Computed values

cubic MgAg(110)/GaSe(0001) [P6₃/mmc] Schottky contact / r2SCAN+rVV10 with HSE06 band edges (remark: this method failed a lab check: a barrier's change between two metals on one substrate) / electron Schottky barrier: 0.26 eV / hole Schottky barrier: 1.53 eV
monoclinic MoTe₂(001)/orthorhombic Cu₂CdSiSe₄(110) Schottky contact / r2SCAN+rVV10 with HSE06 band edges (remark: this method failed a lab check: a barrier's change between two metals on one substrate) / electron Schottky barrier: 1.05 eV / hole Schottky barrier: 0.52 eV
cubic TiW(110) [bcc (110)]/cubic HfO₂(110) Schottky contact / r2SCAN+rVV10 with HSE06 band edges (remark: this method failed a lab check: a barrier's change between two metals on one substrate) / electron Schottky barrier: 0.84 eV / hole Schottky barrier: 4.59 eV
Si₀.₅Y₀.₅O₁.₀₇N₀.₄₆ on top of GaN / r2SCAN with hybrid band edges (remark: a learned potential made the glass; this method failed a lab check: barrier for electrons) / conduction band offset (Si₀.₅Y₀.₅O₁.₀₇N₀.₄₆ relative to GaN): 2.069 eV